crystal, space group, case, theory, remark, result
YRh/H-terminated diamond(001) metal-semiconductor junction, -, -, r2SCAN with HSE06 band edges, this method failed its lab check, electron barrier 3.64 eV; hole barrier 1.66 eV
Br2Hg3Se2, C2/m, -, r2SCAN+rVV10, -, elastic constant (C44) 13.2 GPa; elastic constant (C55) 11.7 GPa; elastic constant (C66) 10.8 GPa; elastic constant (C15) 0.0 GPa; elastic constant (C25) 0.7 GPa; elastic constant (C35) 1.3 GPa
ordered GaAs0.75P0.25, I-42m, -, DD-RSH-CAM with spin-orbit coupling, -, theoretical excess of the least direct gap over the band gap by DD-RSH-CAM 0.00 eV
Y2HfPt3Si4, P-4m2, -, DFT-r2SCAN, -, absorption of a small sphere in water (400 to 700 nm) 16 μm²/μm³; absorption of a small sphere in water (700 to 1350 nm) 6.0 μm²/μm³
Ag3PO4, P-43n, holes, HSE06 + spin-orbit coupling, -, highest power factor over relaxation time (300 K) 17 ×10¹⁰ W/(m K² s); highest power factor over relaxation time (600 K) 38 ×10¹⁰ W/(m K² s); highest power factor over relaxation time (900 K) 46 ×10¹⁰ W/(m K² s)
HfMgN2, I4_1/amd, -, DFT-r2SCAN, -, highest phonon frequency 743 cm-1; highest longitudinal phonon frequency at gamma 722 cm-1; mean phonon frequency 367 cm-1; Debye temperature of the mean phonon frequency 703 K; widest phonon gap 0 cm-1; zero point energy 68.2 meV/atom
2L-NbSe2, -, -, r2SCAN+rVV10, this method failed a lab check: work of separation, work of separation 0.376 J/m²
W2MnB2, P4/mbm, -, DFT-r2SCAN, -, largest spin moment within a sphere 2.43 μB; mean spin splitting in the top 1 eV of filled states 0.052 eV; mean spin splitting in the bottom 1 eV of empty states 0.061 eV; largest spin polarisation of a current 0.0 %; best other order less best altermagnet 5.0 meV per magnetic atom